| compound | space group | system | functional | result |
|---|---|---|---|---|
| Ca5SnCl12 | C2/m | - | r2SCAN+rVV10 | computed band gap with spin-orbit coupling 3.91 eV |
| trigonal CaMg2As2(0001) with a monoclinic CuAl(001) overlayer | - | - | r2SCAN+rVV10 | shortest distance across 2.43 Å; interface dipole 1.33 eV |
| MnNH·NH3 | P21/c | - | r2SCAN+U+rVV10 | net magnetic moment 0.00 μB per atom |
| WFe2 | Fd-3m | - | r2SCAN | computed band gap 0.00 eV |
| BaCuGe | P6_3/mmc | - | PBEsol | formation energy -0.37 eV per atom |
| TiPd14Cu | P4/mmm | - | r2SCAN | reflectance (450 nm) 64 %; reflectance (550 nm) 69 %; reflectance (633 nm) 70 %; reflectance (650 nm) 70 % |
| Cs2PbSe2O8 | R-3m | - | rVV10 | computed band gap 3.49 eV |
| La3Pd2Au3 | Cmcm | - | HSE06 | computed band gap 0.00 eV |
| BaCuTeO6 | P312 | - | r2SCAN | mean on site force constant (Ba) 82 N/m; mean on site force constant (Cu) 394 N/m; mean on site force constant (Te) 643 N/m; mean on site force constant (O) 207 N/m |
| La5Cu3 | P4/mmm | - | r2SCAN | mean Bader charge (La) 0.80 e; mean Bader charge (Cu) -1.33 e |
| Na2MnIr2S6 | C2/m | - | r2SCAN | electrons per atom (filled shells, Mn 3d) 5.2; band centre from the valence band top (filled shells, Mn 3d) -3.58 eV; electrons per atom (filled shells, Ir 5d) 7.5; band centre from the valence band top (filled shells, Ir 5d) -2.59 eV; electrons per atom (filled shells, S 3p) 4.6; band centre from the valence band top (filled shells, S 3p) -3.57 eV |
| ordered Ba0.5Ca0.5Te | R-3m | - | r2SCAN+rVV10 | mean electron effective mass 0.38 electron masses |
| BaYCuSe3 | Cmcm | -3% biaxial strain in the (001) plane | LDA+U | computed band gap 0.82 eV |
| CaYIr2Ge4 | Immm | - | r2SCAN | elastic constant (C11) 189 GPa; elastic constant (C12) 60.6 GPa; elastic constant (C13) 99.1 GPa; elastic constant (C22) 256 GPa; elastic constant (C23) 82.8 GPa; elastic constant (C33) 185 GPa |
| Ge2BiGaTe5 | Cm | - | MACE-MPA-0 (machine-learned potential) | lowest optical phonon at the zone centre (negative if imaginary) -95.28 cm⁻¹ |
| LaPdCuAl2 | P4/nmm | - | r2SCAN | plasma frequency 4.32 eV; rms Fermi velocity 4.53 ×10⁵ m/s; resistivity times mean free path 12.7 ×10⁻¹⁶ Ω m²; lowest plasma frequency 2.91 eV; highest plasma frequency 4.87 eV; resistivity times mean free path along best axis 9.97 ×10⁻¹⁶ Ω m² |
| LiBiMo2O8 | I-4 | - | r2SCAN | electrons per atom (filled shells, O 2p) 4.8; band centre from the valence band top (filled shells, O 2p) -2.76 eV |
| full-Heusler Co2CrGa | - | - | r2SCAN | interband ε2 (0.5 eV) 75; interband ε2 (0.75 eV) 40; interband ε2 (1 eV) 23; interband ε2 (1.25 eV) 16; interband ε2 (1.5 eV) 18; interband ε2 (2 eV) 26 |
| NaLiO | P4/nmm | - | r2SCAN | electron mass (in the ab plane) 0.57 m_e; electron mass (along c) 0.48 m_e |
| Rh4Zn3Ge | P4/mmm | - | r2SCAN | permittivity at 633 nm (ε1) 2.5; permittivity at 633 nm (ε2) 18 |
| LiTlZnF4 | P2_1/m | - | r2SCAN | energy above hull 110 meV/atom; cohesive energy 3.71 eV/atom; density 5.70 g/cm³; formation energy with spin-orbit coupling -2.445 eV/atom |
| TiVMo2N4 | P-6m2 | - | PBEsol | bulk modulus 351 GPa |
| Sn2PSe2 | R-3m | - | vdW-DF-cx | density of states within about 0.2 eV of the Fermi level 0.231 states/eV per atom |
| Ag3TiF8 | C222 | - | HSE06 | sizes of the largest moments within atomic spheres (Ag) 0.27 μB; sizes of the largest moments within atomic spheres (F) 0.13 μB |